First-principles data

Calculations on ordered In0.75Al0.25N [C2/m, No. 12] (-1% uniaxial strain along [010]) with GFN1-xTB (tight binding) yield an energy relative to the unstrained structure of 0.703 meV atom⁻¹ and a uniaxial stress (tension positive) of -1.681 GPa.
With DFT-LDA, we obtain for AlCu2Sc [Fm-3m, No. 225] an atomic volume of 14 Å^3/atom.
Calculations on Ni11P4 [P1, No. 1] with r²SCAN yield an atomic volume of 11 Å^3/atom.
Calculations on Pd3Po2 [R32, No. 155] with r²SCAN yield a formation energy per atom of -0.2 eV atom⁻¹.
Calculations on Co3CrCu3Fe [P-4m2, No. 115] with MACE-MPA-0 (machine-learned potential) yield a bulk modulus B_0 of 154 GPa.
With r2SCAN+U+rVV10 fit to orders, we obtain for chromium orthovanadate [Cc, No. 9] a magnon bandwidth W from a fit to the energies of magnetic configurations of 32 meV, a paramagnetic Curie temperature θ_p by total-energy mapping of magnetic orders of 103 K and a spin wave stiffness coefficient from exchange constants fitted to spin configurations of 45 meV Å².
Calculations on BaGeSi3O9 [P-6c2] with r²SCAN yield a total magnetic moment per atom of 0.0 μ_B/atom.
With DD-RSH-CAM with spin-orbit coupling, we obtain for Ag3Cl7Na4 [R-3m, No. 166] a computed energy by which the lowest direct gap exceeds the band gap with the DD-RSH-CAM functional of 0.00 eV.
With CHGNet 0.3.0+D3(BJ) (machine-learned potential), we obtain for a two-dimensional crystal of CdI2-type hafnium diselenide (4 layers) an energy of cleavage of 0.5 J/m2.
Calculations on Al5Cu [P2/m, No. 10] with GGA-PBEsol yield a bulk modulus B_0 of 92 GPa.
With r2SCAN+rVV10, we obtain for Ge2Li2Te3 [R-3m, No. 166] a computed minimum direct energy gap of 1.18 eV.
With SCAN, we obtain for Ba4OSe3 [Pm-3m, No. 221] (remark: doubtful: it includes the strain energy of another functional's geometry) an energy of mixing ΔE_mix (reference states: BaO and BaSe, both in space group Fm-3m) of 209.2 meV atom⁻¹.
Calculations on calcium diantimonide [P21/m, No. 11] with r2SCAN+rVV10 yield a density of 5.46 g/cm³, a decomposition energy ΔE_d (compound minus competing phases) of 1 meV atom⁻¹, an E_coh of 3.32 eV atom⁻¹ and a Fermi-level density of states of 0.20 per eV per atom.
With r²SCAN, we obtain for K2LiCoH6 [P-3m1] a total magnetic moment per atom of 0.0 μ_B/atom.
Calculations on Zr2Ni [I4/mcm] (at 3 GPa) with GGA-PBEsol yield a bulk resistivity at room temperature of 62 uOhm cm.
With r²SCAN, we obtain for N2VW [Imm2, No. 44] a wavenumber of the lowest-lying optical phonon at the Brillouin zone centre (negative if imaginary) of 235.7 1/cm.